Calculated properties

[r²SCAN] orthorhombic CuMgO2 (#67): elastic constant C44 = 98.3 GPa, elastic constant C55 = 63.6 GPa, elastic constant C66 = 107 GPa
[r²SCAN+rVV10] Rh(111) on CaF2(110) (fluorite structure) (remark: this method failed a lab check: a work of adhesion's change between two substrates): W_sep = 0.62 J/m², work of adhesion (capped at twice the metal surface energy) = 0.62 J/m², Young–Dupré contact angle = 140 degrees
[r²SCAN] tetragonal CdLaOSb (#129), calculated at 300 K: median mean free path of heat carriers = 23 nm, median vg (heat carriers) = 1.9 km s⁻¹, median relaxation time τ of the heat carriers = 12 ps
[LDA] Hf2TiS5Se (Cm), +3% uniaxial strain along [100]: calculated bandgap energy = 0.32 eV
[optPBE-vdW] orthorhombic ScTa5 (#65), P = 1 GPa: volume = 18.9 Å³/atom
[r²SCAN+rVV10] PdSb2(100) deposited on Ca2GeO4(101) (remark: this method failed a lab check: work of separation): W_sep = 0.83 J/m²
[HSE06] tetragonal O24Re4Sr11 (#88): calculated bandgap energy = 1.09 eV
[r²SCAN] monoclinic C3Fe2V2 (#12): mass density = 6.29 g/cm³, energy relative to the most stable decomposition products = 167 meV/atom, atomisation energy per atom = 6.11 eV per atom, N(EF) = 0.34 per eV per atom